DFT (r2SCAN) predicts that NaSrPb₃B₃N₆ (space group R3̄m, no. 166) has a unit cell volume (hexagonal axes, 42 atoms) of 649.1 Å³.
DFT (r2SCAN) gives Y2Os3Si (space group P63/mmc) a cell volume V (Z = 2) of 210.6 Å³.
HSE06+D3 gives C₂₆H₂₆O₂N₁₀S₁₄ (space group P1̄, no. 2) a unit cell volume (Z = 1) of 953.9 Å³ and a volume per atom of 12.23 Å³.
DFT (PBE) predicts that TiSiC₂ (space group P3m1, no. 156) has a unit cell volume (Z = 2) of 94.52 Å³.
PET-MAD-S 1.6 (machine-learned potential) predicts that Ca12N4AsP3 (space group Pm) has a unit cell volume of 418.4 Å³ and a number of atoms in the cell of 20.
PET-OMat-S (machine-learned potential) gives Ni₄ZnAs₃ (space group P6̄m2, no. 187) a unit cell volume of 114.0 Å³ and a number of formula units Z of 1.
DFT (r2SCAN) gives CaAu₂Al (space group Pnma, no. 62) a unit cell volume of 327.0 Å³ and a number of atoms in the cell of 16.
MACE-MPA-0+D3(BJ) (machine-learned potential) gives SnPtS4 (space group P2/m) a volume of the unit cell (6 atoms) of 122.8 Å³.
DFT (PBEsol) gives PbSnTe₂ (space group P4/mmm, no. 123) a volume of the unit cell of 129.0 Å³ and a number of formula units Z of 1.
MACE-MPA-0 (machine-learned potential) predicts that hexagonal diamond tin (space group P6₃/mmc, no. 194) has a volume of the unit cell of 142.3 Å³ and a number of atoms in the cell of 4.
DFT (PBEsol) gives LaPd₂Pt₂Cd₄ (space group I4/mmm, no. 139) a volume of the conventional unit cell (Z = 2) of 346.5 Å³.
PBE0 gives Sr₂Sm₂Zr₃F₂₂ (space group C2/m, no. 12) a volume of the conventional unit cell (58 atoms) of 1173 Å³ and a volume per atom of 20.22 Å³.
PET-OMat-S (machine-learned potential) predicts that Pr2RuFeSi2 (space group P-4m2) has a unit cell volume (6 atoms) of 121.8 Å³ and a volume per atom of 20.30 Å³.
DFT (PBEsol) gives Sc₅MnAl₂C₂ (space group I4/mmm, no. 139) a cell volume of 333.8 Å³ and a number of atoms in the cell of 20.
DFT (r2SCAN) predicts that RhCoNi₂Ag₂ (space group Cm, no. 8) (remark: doubtful: it relaxed to a cell whose proportions differ from the given one's by over 8%) has a volume of the conventional unit cell of 163.4 Å³ and a number of atoms in the cell of 12.
r²SCAN+rVV10 predicts that Sc₂Sn₃N₄ (space group P3m1, no. 156) has a unit cell volume (Z = 8) of 1264 Å³.